crystal, symmetry, theory, result
SrCaCuO2Br2, I4mm, r2SCAN+rVV10, nearest neighbours (Cu–O) 1.95 Å; nearest neighbours (Ca–O) 2.46 Å; nearest neighbours (Sr–O) 2.60 Å; nearest neighbours (Cu–Br) 2.89 Å; nearest neighbours (Sr–Br) 3.10 Å
orthorhombic ZnPdYLa, "Amm2, no. 38", r2SCAN meta-GGA, nearest neighbours (Pd–Zn) 2.78 Å; nearest neighbours (Y–Zn) 2.99 Å; nearest neighbours (La–Pd) 3.04 Å
Ni2Pd3Au, P4/mmm, r2SCAN meta-GGA, nearest neighbours (Ni–Pd) 2.57 Å; nearest neighbours (Au–Au) 2.77 Å
monoclinic PbGeP2O8, "C2/c, no. 15", r2SCAN meta-GGA, nearest neighbours (P–O) 1.52 Å; nearest neighbours (Ge–O) 1.83 Å; nearest neighbours (Pb–O) 2.58 Å
Fr2UCl6, P-3m1, r2SCAN+U, nearest neighbours (U–Cl) 2.64 Å; nearest neighbours (Fr–Cl) 3.78 Å
Ba3Sr4O7, Immm, r2SCAN meta-GGA, nearest neighbours (Sr–O) 2.52 Å; nearest neighbours (Ba–O) 2.67 Å
ZnInON, Pmc21, r2SCAN meta-GGA, nearest neighbours (Zn–N) 1.97 Å; nearest neighbours (In–N) 2.09 Å; nearest neighbours (Zn–O) 2.11 Å
monoclinic Ra2MnO6H6, "P21/c, no. 14", r2SCAN+U, nearest neighbours (O–H) 0.97 Å; nearest neighbours (Mn–O) 2.14 Å; nearest neighbours (Ra–O) 2.78 Å
KAgNiCl6, P312, r2SCAN+U+rVV10, nearest neighbours (Ni–Cl) 2.40 Å; nearest neighbours (Ag–Cl) 2.50 Å; nearest neighbours (K–Cl) 3.07 Å
orthorhombic GaZn2Y, "Amm2, no. 38", r2SCAN meta-GGA, nearest neighbours (Zn–Zn) 2.49 Å; nearest neighbours (Zn–Ga) 2.54 Å; nearest neighbours (Y–Ga) 2.96 Å; nearest neighbours (Y–Zn) 2.99 Å
orthorhombic In5As3S3, "Pmm2, no. 25", r2SCAN+rVV10, nearest neighbours (In–S) 2.40 Å; nearest neighbours (In–As) 2.60 Å
tetragonal Zn3Rh4Nb, "P4/mmm, no. 123", r2SCAN meta-GGA, nearest neighbours (Rh–Zn) 2.61 Å; nearest neighbours (Nb–Rh) 2.64 Å
monoclinic PuTl3S3, "P21/m, no. 11", r2SCAN+rVV10, nearest neighbours (Pu–S) 2.76 Å; nearest neighbours (Tl–S) 2.92 Å
monoclinic AlBiO3, "P21/c, no. 14", r2SCAN meta-GGA, nearest neighbours (Al–O) 1.80 Å; nearest neighbours (Bi–O) 2.17 Å
trigonal ThK2P2, "P-3m1, no. 164", r2SCAN+rVV10, nearest neighbours (Th–P) 2.98 Å; nearest neighbours (K–P) 3.09 Å
orthorhombic AlLa2Si, "Pmc21, no. 26", r2SCAN meta-GGA, nearest neighbours (Al–Si) 2.58 Å; nearest neighbours (La–Si) 3.23 Å; nearest neighbours (La–Al) 3.24 Å